| Compound | Symmetry | System | Functional | Remark | Result |
|---|---|---|---|---|---|
| KSmF4 | Pnma | at 600 K | r²SCAN | - | median speed of heat-carrying phonons along the lowest-κ direction 1.8 km s⁻¹; median τ_ph (heat carriers, lowest-κ direction) 5.5 ps |
| WTi2O6 | C2/m, #12 | - | r2SCAN+U and HSE06 | - | frequency of the highest polar LO mode 709 1/cm |
| ordered Ga0.5Al0.5Sb0.5As0.5 | R3m, #160 | - | r2SCAN+rVV10 | - | stiffness matrix element C11 115 GPa; stiffness matrix element C12 36.0 GPa; stiffness matrix element C13 32.5 GPa; stiffness matrix element C33 132 GPa; stiffness matrix element C44 33.2 GPa; stiffness matrix element C14 -10.1 GPa |
| amorphous ZrO2 | - | interstitial Cl | HSE06 | this method missed its lab check; a learned potential made the glass; only 3 of 6 sites gave a value | SD of vertical charge transition level from E_VBM across defect sites (q: +1 → 0) 0.26 eV |
| Al8Dy3Tb | R3m, #160 | - | r²SCAN | 4f levels left out | calculated bandgap 0.0 eV |
| MoCoGe | P63mc | at 6 GPa | r²SCAN | - | calculated bandgap 0.0 eV |
| Nb3HfSe2 | Cm, #8 | - | r2SCAN+rVV10 | - | density 8.41 g/cc; E_compound − E_competing phases 40 meV per atom; cohesive energy 6.14 eV/atom; D(E_F) 0.39 per eV per atom |
| Ti3Mg2O8 | P63mc, #186 | native oxygen interstitial | r2SCAN with HSE06 band edges | further charges may be stable | number of unpaired electrons per defect of charge +3 1; number of unpaired electrons per defect of charge +1 1; number of unpaired electrons per defect of charge 0 0.00; number of unpaired electrons per defect of charge -2 0.00 |